First-principles data

compound; space group; case; method; remark; result; measured
CaSnCd2O4; P1, No. 1; -; r²SCAN; doubtful; hole effective mass (harmonic mean over directions) 1.737 mₑ; -
HfAg; P4/nmm; (100) surface, ending in half a plane of HfAg over HfAg; r²SCAN; -; "displacement of surface silver atoms away from the middle of the slab -0.05 Å; displacement of surface hafnium atoms away from the middle of the slab -0.22 Å"; -
Mn2Au4Zn3; C2/m, No. 12; -; r²SCAN; -; ρλ figure of merit along the worst transport axis 17.1 ×10⁻¹⁶ Ω m²; -
Cs2GaH3P4O14; P2_1/c, No. 14; -; r²SCAN; -; "mean atoms-in-molecules (AIM) charge on Cs 0.93 e; mean atoms-in-molecules (AIM) charge on Ga 2.13 e; mean atoms-in-molecules (AIM) charge on H 0.67 e; mean atoms-in-molecules (AIM) charge on P 3.88 e; mean atoms-in-molecules (AIM) charge on O -1.54 e"; -
lizardite (Mg3Si2O5(OH)4); P31m, No. 157; electron transport; HSE06 with spin–orbit coupling; -; "peak τ-scaled power factor σS²/τ at 300 K 3.0 ×10¹⁰ W/(m K² s); peak τ-scaled power factor σS²/τ at 600 K 8.2 ×10¹⁰ W/(m K² s); peak τ-scaled power factor σS²/τ at 900 K 15 ×10¹⁰ W/(m K² s)"; -
Sc4RhCu2Al; R-3m; -; r²SCAN; -; "Vzz at the Rh nucleus 1.07 ×10²¹ V/m²; EFG asymmetry parameter η at the Rh site 0.00; Vzz at the Cu nucleus 0.26 ×10²¹ V/m²; EFG asymmetry parameter η at the Cu site 0.00; modulus of the copper nuclear quadrupole coupling e²Qq/h 1.37 MHz; highest ν_NQR(Cu) 0.687 MHz"; -
Ba4Pd3Ge; Pmm2; -; r²SCAN; -; "interband ε2 at 0.5 eV 22; interband ε2 at 0.75 eV 18; interband ε2 at 1 eV 16; interband ε2 at 1.25 eV 14; interband ε2 at 1.5 eV 13; interband ε2 at 2 eV 12"; -
Pm-3m BaSnO3 (100) on an I4_1/amd HfSiO4 (110) substrate; -; -; r²SCAN+rVV10; -; "ideal work of separation 1.33 J/m2; shortest film–substrate distance 2.01 Å; interface dipole -1.85 eV"; -
Pd2Au2Zn; I4/mmm, No. 139; -; HSE06; -; V/N 16 Å^3/atom; -
Ba6BiPo2I3; C2/m, No. 12; -; r²SCAN+rVV10; -; "NN Ba–Bi separation 3.43 Å; NN Ba–Po separation 3.50 Å; NN Ba–I separation 3.58 Å"; -
Mo3Ru; Pm-3n, No. 223; -; r²SCAN; -; calculated bandgap 0.0 eV; band gap 0 eV (A15, a metal, no gap)
LiPd2In; Fm-3m; on the lattice of ZrPd2In; rMS-RPBEl; -; "density of states within about 0.2 eV of the Fermi energy 0.466 states/eV per atom; ⟨vF⟩ 6.979 10⁵ m/s"; -
LaPd2Ge2; I4/mmm; -; r²SCAN; -; phonon energy at 50% accumulation of the 77 K electrical resistivity 7.1 meV; -
Ba2PbMoO6; C2/m, No. 12; -; PBEsol; doubtful; hole effective mass (harmonic mean over directions) 0.382 mₑ; -
La3In5(111) surface; Cmcm, No. 63; terminated by In over In and La; r²SCAN; -; work function 3.8 eV; -
Ca2ZnSbP; P2_1/m, No. 11; -; r²SCAN+rVV10; -; "bulk-to-shear modulus ratio 1.86; speed of sound (longitudinal) 4.33 km s⁻¹; shear sound velocity 2.42 km s⁻¹; average speed of sound 2.70 km s⁻¹; Debye temperature (ΘD) 270 K; glass limit of κ_lat 0.58 W/(m K)"; -
Ca2V2O7; P-1, No. 2; +3% strain along [010], no Poisson relaxation; PBEsol; -; "wavenumber of the lowest-lying optical phonon at the Brillouin zone centre (negative if imaginary) 69.19 cm^-1; average electronic part of the relative permittivity 4.013; static refractive index n(0) averaged over directions 2.003"; -
Co3Ni2; R-3m, No. 166; -; r²SCAN with spin–orbit coupling; -; "MAE density 0.68 MJ/m³; MAE 0.045 meV per magnetic atom; magnetic anisotropy field HK 1.1 T; magnetic hardness parameter 0.62; theoretical maximum energy product 444 kJ/m³; spin part of the magnetisation 1.49 T"; Ni0.4Co0.6 (alloy, fcc, Fm-3m): saturation magnetisation 1.4 T
Cs8Ga11Cl; R-3c, No. 167; -; r²SCAN shifted to the HSE06 gap; -; "refractive index extrapolated to infinite wavelength 3.19; ion-clamped dielectric constant 10.2; index of refraction at 589 nm 4.28; optical birefringence (λ → ∞) 0.039; birefringence Δn at 589 nm 0.915; direct absorption onset at α = 1 μm⁻¹ 1.36 eV"; -
SrMg14VO16; Pmmm, No. 47; -; HSE06; -; max. abs. magnetic moment per V atom (within atomic spheres) 2.12 μB; -
Ti2RhPtGa2; P-6m2, No. 187; -; r²SCAN; -; "average Bader volume of Ti 10.3 Å^3; average Bader volume of Rh 19.8 Å^3; average Bader volume of Pt 22.3 Å^3; average Bader volume of Ga 13.5 Å^3"; -
Pm-3m LuMg (111) on top of C2/m ZnV2O6 (10-1); -; -; r²SCAN+rVV10 with HSE06 band edges; this method failed a lab check: a barrier's change between two metals on one substrate; "n-SBH 0.35 eV; p-SBH 3.23 eV"; -
orthorhombic Sb2Se3; Pnma, No. 62; Se vacancy, 4c site (0.21, 0.25, 0.31), most favorable growth conditions for this defect; r²SCAN+rVV10 with HSE06 band edges; further charges may be stable; "formation energy at the VBM for charge state +2 -0.66 eV; formation energy at the VBM for charge state 0 1.15 eV"; -
Cmcm CrB (010) on a R-3m KErS2 (10-14) substrate; -; -; r²SCAN+rVV10; this method failed a lab check: work of separation; ideal work of separation 1.56 J/m2; -